[HSE06] ordered Hg0.6Zn0.4S (R3m), +2% biaxial strain in the (11-20) plane: calculated smallest direct gap = 0.870 eV, energy relative to the unstrained cell = 6.093 meV/atom, mean in-plane stress, positive in tension = 2.126 GPa
[sX-LDA] BiCsSTe (R3m), (11-20) face, 6.5 Å film: calculated smallest direct gap = 1.547 eV
[PBEsol] AuClCsI (Cm): calculated smallest direct gap = 3.606 eV
[LC-ωPBE] C18H12F4 (P-1): calculated smallest direct gap = 6.768 eV